* La8Au6LiCu (space group Fmm2): DFT (PBEsol) density of states within about 0.4 eV of the Fermi energy 0.935 states/eV per atom, ΔE_mix vs. Pmm2 La4Au3Cu and Pmm2 La4Au3Li -1.007 meV per atom
* NiAs-type AuSn, Re substituting for Sn, 1 in 16: HSE06 hybrid DFT density of states within about 0.4 eV of the Fermi energy 0.306 states/eV per atom, spin polarisation in the vicinity of the Fermi level -0.04 %, maximum local spin moment 3.420 μB
* YLu5Ru4Ni2 (space group I4/mmm), at 3 GPa: DFT (PBEsol) density of states within about 0.4 eV of the Fermi energy 0.521 states/eV per atom
* CaLaY2Te4 (space group #10): DFT (PBEsol) density of states within about 0.4 eV of the Fermi energy 0.523 states/eV per atom
* Mo2WCo5Ni4 (space group #25), at 2 GPa: MS2 density of states within about 0.4 eV of the Fermi energy 1.164 states/eV per atom
* SrCeHg2 (space group P4/mmm): r2SCAN meta-GGA density of states within about 0.4 eV of the Fermi energy 1.232 states/eV per atom, spin polarisation in the vicinity of the Fermi level 49.50 %, maximum local spin moment 1.156 μB
* La2Ag3GaAl4 (space group #115): r2SCAN meta-GGA density of states within about 0.4 eV of the Fermi energy 0.448 states/eV per atom
* AuBi2Sb (space group R-3m): DFT (PBEsol) density of states within about 0.4 eV of the Fermi energy 0.460 states/eV per atom
* Ta2NiAl3 (space group #194), at 20 GPa: DFT (PBEsol) density of states within about 0.4 eV of the Fermi energy 0.396 states/eV per atom
* AlB2-type NbB2 (space group P6/mmm), Ga substituting for Nb, 4.17% Ga: r2SCAN+D3(BJ) density of states within about 0.4 eV of the Fermi energy 0.320 states/eV per atom
* Sn13C (space group #119): HSE06 hybrid DFT density of states within about 0.4 eV of the Fermi energy 0.146 states/eV per atom
* Ge3Si7C2 (space group P3m1): HISS density of states within about 0.4 eV of the Fermi energy 0.031 states/eV per atom
* IrNiSi (space group #216), Sb atom occupying a Si lattice site (SbSi), 1 in 8: r2SCAN meta-GGA density of states within about 0.4 eV of the Fermi energy 0.380 states/eV per atom
* B2 MnPd (space group Pm-3m): DFT (PBEsol) (remark: not the ground state) density of states within about 0.4 eV of the Fermi energy 0.580 states/eV per atom, spin polarisation in the vicinity of the Fermi level -46.09 %, maximum local spin moment 3.963 μB; vs experimental value: MnPd (CuAuI type, P4/mmm): ordered moment = 4.4 μB (for Mn, 298 K, neutron diffraction)
* Ba5SrLa2In8 (space group #139), +2% biaxial strain in the (100) plane: HSE03 density of states within about 0.4 eV of the Fermi energy 0.605 states/eV per atom, E_strain 6.275 meV per atom, average in-plane stress (σxx + σyy)/2 (tensile > 0) 1.307 GPa
* ScHfP2 (space group #141), Mo atom occupying a Hf lattice site (MoHf), 1 in 8: HSE06 hybrid DFT density of states within about 0.4 eV of the Fermi energy 0.248 states/eV per atom
* tantalum(IV) telluride (space group #205): DFT (PBEsol) density of states within about 0.4 eV of the Fermi energy 1.233 states/eV per atom
* RuPdAl2 (space group #65): SG4 density of states within about 0.4 eV of the Fermi energy 0.244 states/eV per atom
* Zr2AgAl (space group #123), Tl atom occupying an Al lattice site (TlAl), 1 in 8: HSE06 hybrid DFT density of states within about 0.4 eV of the Fermi energy 0.636 states/eV per atom
* Sc15Mo3N16F2 (space group #5), middle pair: r2SCAN+SOC density of states within about 0.4 eV of the Fermi energy 0.278 states/eV per atom
* Zr5Al4 (space group #193): r2SCAN meta-GGA density of states within about 0.4 eV of the Fermi energy 0.785 states/eV per atom
* CoCu5 (space group #10): DFT-LDA density of states within about 0.4 eV of the Fermi energy 0.843 states/eV per atom, spin polarisation in the vicinity of the Fermi level -58.09 %, maximum local spin moment 1.169 μB
* Ti2V4Pd3 (space group #42): r2SCAN meta-GGA density of states within about 0.4 eV of the Fermi energy 1.318 states/eV per atom, ΔE_mix vs. I4/mmm Ti2Pd and I4/mmm V2Pd 24.03 meV per atom
* Mo2SSe3 (space group #12): rVV10 density of states within about 0.4 eV of the Fermi energy 0.555 states/eV per atom